Calculated properties

Formula, Symmetry, Functional, Remark, Net moment [μB/formula unit]
CrNbHfN3, "C2/m, #12", MS-PBEl, not the ground state, 2.36
LuPbO2F, "Pnma, #62", r2SCAN meta-GGA, -, 0.00
MoZrO4, "I41/amd, #141", r2SCAN+U, -, 2.00
IrLaRbO6, "F-43m, #216", DFT (PBE), -, 0.00
Na2PdH6, Fm-3m, HSEsol, -, 0.00
NiCo2Fe, "P4/mmm, #123", r2SCAN meta-GGA, -, 7.06
ThHf2O6, P42/mnm, DFT (PBE), -, 0.00
RuYSr2O6, "P21/c, #14", r2SCAN meta-GGA, -, 0.00
VO2(B), "C2/m, #12", HSE06 hybrid DFT, -, 1.00
Pd6CrTe2, "I-4m2, #119", r2SCAN meta-GGA, -, 0.00
ScZnCsS3, "Cmcm, #63", r2SCAN+rVV10, -, 0.00
InCo6Ni, "P4/mmm, #123", r2SCAN meta-GGA, another spin order may be lower, 11.50
Ba3VO6B, "P21, #4", r2SCAN+U, the magnetic order is undecided, 2.00
Ba3Al2P4, C2/c, r2SCAN meta-GGA, -, 0.00
Mn2FeGe, F-43m, r2SCAN meta-GGA, -, 0.00
Ir2Mn2LaAs12, "C2/m, #12", HSE06 hybrid DFT, another spin order may be lower, 1.00